* rhombohedral Al5As2NP2 (space group #160): DFT-HSE06 theoretical minimum direct band gap 0.670 eV, mh* (harmonic average over directions) 0.326 m_e
* monoclinic rubidium potassium copper arsenide RbK3Cu2As2 (space group #6): r2SCAN+rVV10 shifted to the HSE06 gap theoretical absorption onset relative to the band gap 0.39 eV, lowest photon energy with direct absorption coefficient α_dir ≥ 10 μm⁻¹ 2.53 eV, direct-transition absorption coefficient α(589 nm) 0.50 per μm, maximum theoretical PV efficiency for a 0.5-micrometer-thick absorber (direct absorption only) 17.3 %
* cubic cesium vanadium chloride CsVCl6 (space group #216): LDA+SOC conduction-band effective mass 1.44 m_e
* Ge–Ge0.5625Si0.4375 heterointerface, (001) orientation, at the in-plane lattice constant of Ge0.5625Si0.4375: HSE06 with spin–orbit coupling ΔEc (Ge0.5625Si0.4375 relative to Ge) -0.186 eV, ΔEv (Ge relative to Ge0.5625Si0.4375) 0.456 eV, theoretical band gap Eg of Ge 0.688 eV, theoretical band gap Eg of Ge0.5625Si0.4375 0.958 eV
* Sc2Pd5Au (space group Pbam): DFT-r2SCAN reflectivity at 450 nm 70 %, reflectivity at 550 nm 62 %, reflectivity at 633 nm 58 %, reflectivity at 650 nm 57 %
* trigonal Cd5MgSe2Te4 (space group #156): GAM (remark: without LO-TO splitting) ω_max(Γ) 232 1/cm
* trigonal Sc-Ni-Pt-Ga compound Sc2NiPt3Ga2 (space group #156): DFT-r2SCAN bulk modulus B0 155 GPa
* D022 Ni3V: DFT-r2SCAN ħω_p,a 3.9 eV, Drude plasma energy ħω_p in the c direction 3.9 eV
* rhombohedral aluminum sulfide (Al2S3) (space group #167), 600 K: DFT-r2SCAN cutoff frequency for 50% of the phonon heat transport in 100 nm grains 132 1/cm, cutoff frequency for 90% of the phonon heat transport in 100 nm grains 289 1/cm
* trigonal Al4As3Sb (space group #156): DFT-PBEsol mh* (harmonic average over directions) 0.263 m_e, Hill-averaged shear modulus GH 34.78 GPa, VRH-averaged elastic modulus E 88.76 GPa, C11 117.0 GPa, C12 45.01 GPa
* monoclinic thallium lead plutonium chloride Tl2PbPuCl8 (space group #10): r2SCAN+rVV10 in-plane hole mass 1.9 m_e, valence-band density-of-states effective mass 2.2 m_e, hole effective density of states (Nv) at 300 K 8.3e+19 per cm³, ΔE to next VB (same spin) 0.06 eV, separation of the valence-band edges of the two spin channels 0.16 eV
* monoclinic strontium rhodium iridium oxide Sr2RhIrO6 (space group #12), (310) face, terminated by Sr over O: DFT-r2SCAN displacement of surface strontium atoms away from the middle of the slab -0.03 angstrom
* F-43m CuI (100) on top of F-43m InP (100), coincidence cell 2: r2SCAN+rVV10 with dielectric-dependent hybrid r2SCAN band edges (remark: not checked against measurements) ΔEv (CuI relative to InP) 0.57 eV, ΔEc (CuI relative to InP) 1.98 eV
* 2H-niobium disulfide, Nb 3d core level, reference: niobium, in space group 229: DFT-r2SCAN core-level shift in the initial-state approximation 1.12 eV
* orthorhombic sodium barium gallium selenide NaBaGaSe3 (space group #62): r2SCAN+rVV10 conduction-band effective mass 0.62 m_e
* C36H34CoN2O6 (space group P-1): r2SCAN+rVV10 elastic modulus c11 18.5 GPa, elastic modulus c12 10.6 GPa, elastic modulus c13 9.7 GPa, elastic modulus c22 19.5 GPa, elastic modulus c23 11.5 GPa, elastic modulus c33 51.3 GPa
* tetragonal Cu2LaO2Se2Y (space group #99): DFT-r2SCAN lanthanum electric field gradient (Vzz) 4.43 ×10²¹ V/m², ηQ(La) 0.00, La quadrupolar coupling constant CQ (absolute value) 22.1 MHz, highest zero-field quadrupole resonance frequency of the La nuclei 4.73 MHz, yttrium electric field gradient (Vzz) 9.44 ×10²¹ V/m², ηQ(Y) 0.00
* monoclinic potassium hydrogen oxalate (KHC2O4) (space group #14), (10-2) face, terminated by K over HCO3: r2SCAN+rVV10 surface formation energy 0.19 J/m2
* tetragonal Ni-Au-Cd compound Ni2AuCd (space group #123), uniaxial [100] strain of +1%: PET-MAD-S 1.6 (machine-learned potential) lowest zone-centre optic mode frequency (negative when imaginary) 86.87 1/cm
* Ni2InGa (space group P4/mmm): DFT-r2SCAN occupation n_4s per Ga atom 1.1, centre of gravity of the occupied Ga 4s states with respect to the Fermi energy -7.60 eV, occupation n_4p per Ga atom 2.4, centre of gravity of the occupied Ga 4p states with respect to the Fermi energy -4.48 eV
* tetragonal Hf-Mn-Ru compound HfMnRu2 (space group #123): DFT-r2SCAN Im ε_inter at ħω = 0.5 eV 48, Im ε_inter at ħω = 0.75 eV 39, Im ε_inter at ħω = 1 eV 28, Im ε_inter at ħω = 1.25 eV 27, Im ε_inter at ħω = 1.5 eV 24, Im ε_inter at ħω = 2 eV 20
* orthorhombic silver palladium oxide AgPdO2 (space group #47): DFT-HSE06 average DOS within approximately ±0.2 eV of the Fermi level 0.212 states/eV per atom, average vF 5.344 10⁵ m/s
* rhombohedral silver technetium chloride Ag2TcCl6 (space group #148): r2SCAN+rVV10 first-neighbor distance r(Tc–Cl) 2.36 angstrom, first-neighbor distance r(Ag–Cl) 2.56 angstrom
* rhombohedral B12H12IK3 (space group #166): DFT-r2SCAN rate of change of the band gap with pressure 134 meV/GPa, theoretical V(dE_g/dV) -2.19 eV, theoretical direct-gap volume deformation potential aV -2.42 eV, bulk modulus 16.3 GPa